1. Bi₂CsPt₂Rb₃Sb₂ [Amm2], (1,1) superlattice: r²SCAN (remark: doubtful) harmonic mean of the directional hole effective masses 1.219 mₑ
2. 1L HfS₂/Cu₃Au (111): r²SCAN+rVV10 unrelaxed work of adhesion 0.890 J/m2, interlayer distance 2.31 Å, contact work function 4.80 eV, ΔE_vac on adding the sheet 0.242 eV
3. Ba₂F₆Pb [Immm]: LDA (remark: doubtful: it includes the strain energy of another functional's geometry) formation energy -3.6 eV per atom
4. melt-quenched amorphous SiMgOx (Si:Mg = 80:20): r²SCAN+rVV10 (remark: a learned potential made the glass; this method failed its lab check; its conductivities tend to be low) diffuson thermal conductivity (Allen-Feldman) at 300 K 0.943 W m-1 K-1, 300 K thermal diffusivity 0.517 mm²/s
5. thallium gallium telluride [I4/mcm]: BLYP unit-cell edge length a 9.072 Å, unit-cell edge length c 7.148 Å [expt.: a = 8.43, c = 6.858 Å (TlSe type, 298 K, X-ray powder diffraction)]
6. O₁₆Sn₇Ti [Immm]: r²SCAN √⟨u²⟩ per Cartesian component for Ti at 0 K 0.039 Å, √⟨u²⟩ per Cartesian component for Sn at 0 K 0.029 Å, √⟨u²⟩ per Cartesian component for O at 0 K 0.053 Å
7. B₂F₃Gd₃O₆ [C2/c]: r²SCAN mean phonon frequency ⟨ω⟩ for Gd atoms 136 1/cm, mean phonon frequency ⟨ω⟩ for B atoms 892 1/cm, mean phonon frequency ⟨ω⟩ for O atoms 507 1/cm, mean phonon frequency ⟨ω⟩ for F atoms 254 1/cm
8. CoIr₃O₁₂Sr₄ [P1̄]: r²SCAN+U Sr-4d N(E_F) per eV per Sr atom 0.020, Co-3d N(E_F) per eV per Co atom 0.11, Ir-5d N(E_F) per eV per Ir atom 0.53, O-2p N(E_F) per eV per O atom 0.096
9. CmCO [C2/m]: r²SCAN distance to the convex hull 45 meV atom⁻¹, E_coh per atom 6.72 eV per atom, crystal density 9.88 g/cm^3, total moment μ_tot 0.00 μB per formula unit, ΔE_f with SOC -1.961 eV per atom
10. Lu6UO12 [R-3], at 600 K: r²SCAN Λ_median of heat-carrying phonons 34 nm, v_median of heat-carrying phonons 2.6 km s⁻¹, median phonon lifetime (heat-carrying modes) 10 ps
11. BaS₂Te [Imm2], hole carriers: r²SCAN with spin–orbit coupling (remark: The undoped crystal's own electrons and holes change the coefficient by 10 μV/K or more up to 10¹⁸ per cm³ at 900 K, and the second set's often at heavier doping and lower temperature too. Those values hang on the gap, and on giving electrons and holes the same relaxation time. r2SCAN usually makes a gap too narrow. HSE06 gives these bands a gap of 1.64 eV) maximum S²σ/τ at 600 K for abs(S) ≥ 100 μV/K 11 ×10¹⁰ W/(m K² s)
12. InTe₅(1 0 0) surface [Cm], terminated by Te over Te and Te: r²SCAN+rVV10 vacuum work function 5.0 eV
13. Cl₃O₆Pr₃W [P6₃/m], at T = 300 K: r²SCAN κ_lat 3.3 W m-1 K-1, phonon thermal conductivity of the isotopically pure crystal 3.3 W m-1 K-1, lattice thermal conductivity κ_L for 100 nm grains 2.4 W m-1 K-1, thermal diffusivity α (lattice only) 1.5 mm²/s, isochoric volumetric heat capacity 2.16 MJ/(m³ K), heat-capacity-weighted mean anharmonic linewidth relative to frequency (%) 2.0
14. niobium oxide dichloride [C2/m]: HSE06+D3 calculated direct gap E_g,dir 1.811 eV
15. VW2CN2 [C2], at 15 GPa: HSE06 average DOS within approximately ±0.2 eV of the Fermi level 0.271 states/eV per atom
16. cesium bismuth telluride [C2/m], structure relaxed with r2SCAN+rVV10: G0W0 and the Wannier-Mott model, for the lowest exciton, which may be dark or indirect (remark: with the binding by the Wannier–Mott model) calculated optical bandgap 0.75 eV [expt.: band gap 0.1 eV (approximate value)]
17. Ag₂Ge₃ [P6₃/mmc]: PBEsol formation energy 0.2 eV per atom
18. P₃Pd₄Sr [P4/mmm]: r²SCAN modulus of rigidity 47 GPa, modulus of elasticity in tension 125 GPa
19. Hf₅NiSn₃ [P6₃/mcm]: r²SCAN imaginary part of the interband dielectric function at 3 eV 14, imaginary part of the interband dielectric function at 5 eV 11
20. Ca2HfVO6 [P21/c]: r²SCAN+U magnetic Curie temperature 20 K, magnetic transition temperature (MFA) 28 K, Weiss temperature θ_W 28 K, width of the magnon spectrum 31 meV, stiffness constant D in the magnon dispersion E = Dq² 54 meV Å², exchange stiffness constant 0.19 pJ/m
21. LaY2Sb [Cmcm]: r²SCAN+rVV10 ρ × λ (worst axis) 76.3 ×10⁻¹⁶ Ω m², spin polarization of the current 78 %
22. rhombohedral lanthanum ferrite: r²SCAN+U La 5d electron count per atom (filled states) 1.2, occupied La 5d band center relative to the valence band maximum -2.98 eV, La 4f electron count per atom (filled states) 0.2, occupied La 4f band center relative to the valence band maximum -2.15 eV, Fe 3d electron count per atom (filled states) 5.7, occupied Fe 3d band center relative to the valence band maximum -5.46 eV
23. Al₂AuCuS₄ [I4̄], at a pressure of 2 GPa: SevenNet-0+D3(BJ) (machine-learned potential) atomic volume 19 Å3/atom
24. FeIr₄Ru [Cmc2₁]: r²SCAN intraband plasma frequency 4.41 eV, v_F,rms 3.51 ×10⁵ m/s, figure of merit ρ_0λ 10.6 ×10⁻¹⁶ Ω m², lowest Drude plasma frequency 2.93 eV, ħω_p (max) 6.29 eV, electrical resistivity times electron mean free path (ρ·λ) for transport along the best axis 5.79 ×10⁻¹⁶ Ω m²